Calculated properties

compound & symmetry & theory & result \\
\hline
Fe$_{2}$Ni$_{9}$Ga & No. 123 & r2SCAN + spin-orbit coupling & spin magnetisation 1.05 T \\
NaHfBO$_{4}$ & No. 62 & HSE06 & magnetic moment 0.00 μB/atom \\